First-principles data

Formula & Symmetry & Method & Result \\
\hline
ordered Sr0.25Ca0.75O & Pm-3m & r2SCAN & shear modulus 74 GPa; modulus of elasticity 182 GPa \\
Th2Pt4P3 & I-4m2 & r2SCAN & shear modulus 37 GPa; modulus of elasticity 104 GPa \\
Hf2Se3 & P21/m & r2SCAN & shear modulus 36.5 GPa; modulus of elasticity 91.3 GPa; Poisson's ratio σ 0.25; calculated density 8.49 g/cc; B 58.4 GPa; universal elastic anisotropy index 0.82 \\
Au4Sn3Bi & Cmmm & r2SCAN & shear modulus 13.7 GPa; modulus of elasticity 38.9 GPa; Poisson's ratio σ 0.42; calculated density 11.9 g/cc; B 80.9 GPa; universal elastic anisotropy index 32 \\
Li3MnO4 & Pmn21 & r2SCAN & shear modulus 35 GPa; modulus of elasticity 90 GPa \\
Y6WBi2 & P-62m & r²SCAN+rVV10 & shear modulus 38.0 GPa; modulus of elasticity 94.4 GPa; Poisson's ratio σ 0.24; calculated density 7.30 g/cc; B 60.7 GPa \\
La4ZnSn3 & Pmm2 & r2SCAN & shear modulus 30.3 GPa; modulus of elasticity 76.9 GPa; Poisson's ratio σ 0.27; calculated density 6.45 g/cc; B 55.3 GPa; universal elastic anisotropy index 0.81 \\
Zr2Rh2Al & Immm & r2SCAN & shear modulus 42.9 GPa; modulus of elasticity 118 GPa; Poisson's ratio σ 0.38; calculated density 7.75 g/cc; B 162 GPa; universal elastic anisotropy index 1.8 \\
GaAl4P5 & R3m & r²SCAN+rVV10 & shear modulus 52 GPa; modulus of elasticity 132 GPa \\
Hf6CuGa2 & P-62m & r2SCAN & shear modulus 71.9 GPa; modulus of elasticity 182 GPa; Poisson's ratio σ 0.26; calculated density 12.1 g/cc; B 128 GPa; universal elastic anisotropy index 0.15 \\
Li5Cd2GaGe2O10 & P21 & r2SCAN & shear modulus 40 GPa; modulus of elasticity 103 GPa \\
YHfPd4Al2 & P-6m2 & r2SCAN & shear modulus 44.5 GPa; modulus of elasticity 120 GPa; Poisson's ratio σ 0.35; calculated density 8.72 g/cc; B 132 GPa; universal elastic anisotropy index 0.06 \\
NaFeSe2 & C2/c & r²SCAN+rVV10 & shear modulus 6 GPa; modulus of elasticity 18 GPa \\
MgRuBi & P4/nmm & r2SCAN & shear modulus 36.9 GPa; modulus of elasticity 95.8 GPa; Poisson's ratio σ 0.30; calculated density 8.90 g/cc; B 78.1 GPa; universal elastic anisotropy index 1.8 \\
CaPt2AlSn & P4/nmm & r2SCAN & shear modulus 18.1 GPa; modulus of elasticity 51.3 GPa; Poisson's ratio σ 0.41; calculated density 9.44 g/cc; B 92.2 GPa; universal elastic anisotropy index 2.8 \\
La5Ni2Cu5 & C2/m & r2SCAN & shear modulus 14 GPa; modulus of elasticity 38 GPa \\
FeRhPt & Cmcm & r2SCAN & shear modulus 85.9 GPa; modulus of elasticity 229 GPa; Poisson's ratio σ 0.33; calculated density 14 g/cc; B 224 GPa; universal elastic anisotropy index 1.2 \\
Rh2BiSb & P-6m2 & r²SCAN+rVV10 & shear modulus 53 GPa; modulus of elasticity 143 GPa \\
AlGePN4 & I212121 & r2SCAN & shear modulus 124 GPa; modulus of elasticity 316 GPa \\
HoOsB2 & Pnma & r2SCAN & shear modulus 139 GPa; modulus of elasticity 345 GPa; Poisson's ratio σ 0.24; calculated density 12.8 g/cc; B 221 GPa; universal elastic anisotropy index 0.22 \\
K2NiWO2(PO4)2 & P41212 & r²SCAN+U & shear modulus 47.6 GPa; modulus of elasticity 119 GPa; Poisson's ratio σ 0.25; calculated density 4.00 g/cc; B 80.9 GPa; universal elastic anisotropy index 0.10 \\
TiPdAu4 & C2/m & r2SCAN & shear modulus 47.2 GPa; modulus of elasticity 129 GPa; Poisson's ratio σ 0.37; calculated density 15.7 g/cc; B 170 GPa; universal elastic anisotropy index 0.71 \\
SrIn6 & P4/nbm & r2SCAN & shear modulus 15.5 GPa; modulus of elasticity 41.0 GPa; Poisson's ratio σ 0.32; calculated density 6.50 g/cc; B 38.4 GPa; universal elastic anisotropy index 2.7 \\
Co2B2O5 & P-1 & r²SCAN+U & shear modulus 49.9 GPa; modulus of elasticity 134 GPa; Poisson's ratio σ 0.34; calculated density 4.16 g/cc; B 131 GPa; universal elastic anisotropy index 1.5 \\